| Compound | Symmetry | Theory | Perceptual lightness L* | a* | Color parameter b* | C*$_{ab}$ |
|---|---|---|---|---|---|---|
| ZrFe$_{4}$Ni | F$\bar{4}$3m, cubic | r²SCAN | 82 | 1 | 6 | 7 |
| La$_{3}$NiAl$_{2}$O$_{9}$ | P$\bar{3}$m1, trigonal | r2SCAN+U | 37 | 4 | -6 | 7 |
| BaNi$_{2}$Ga$_{2}$ | Fddd, orthorhombic | r²SCAN | 73 | 2 | 4 | 4 |
| CaAgSn$_{2}$Se$_{4}$ | P2/m, monoclinic | r2SCAN+rVV10 | 64 | 2 | -5 | 5 |
| Sc$_{2}$Ga$_{3}$Si$_{2}$ | C2/m, monoclinic | r²SCAN | 82 | 0.00 | 0.00 | 0.00 |
| Sc$_{3}$Ge$_{2}$ | R$\bar{3}$, rhombohedral | r²SCAN | 74 | 1 | 5 | 5 |
| Ga$_{2}$Sn | P6$_{3}$/mmc, hexagonal | r²SCAN | 97 | 0.00 | 0.00 | 0.00 |
| La$_{4}$ZnGaN | Cmcm, orthorhombic | r²SCAN | 78 | -1 | 0.00 | 1 |
| Mg$_{2}$Ni$_{3}$Ga | R$\bar{3}$m, rhombohedral | r²SCAN | 80 | 3 | 7 | 8 |
| La$_{8}$PdSn$_{2}$ | C2/m, monoclinic | r²SCAN | 79 | 0.00 | 3 | 3 |
| Ca3Rh4Al12 | P63/mmc | r²SCAN | 74 | -2 | -5 | 5 |
| La$_{6}$Co$_{2}$In | C2/m, monoclinic | r²SCAN | 82 | -1 | 1 | 1 |
| Ba2CaCu2 | P4/mbm | r²SCAN | 77 | 2 | 5 | 6 |
| La$_{2}$IrZn$_{3}$Ge$_{4}$ | P$\bar{4}$m2, tetragonal | r²SCAN | 81 | -2 | 5 | 5 |
| Mg$_{5}$Al$_{2}$ | C2/m, monoclinic | r²SCAN | 95 | 0.00 | -1 | 1 |
| La$_{2}$Ir$_{3}$Al$_{5}$ | Ibam, orthorhombic | r²SCAN | 72 | 3 | 1 | 3 |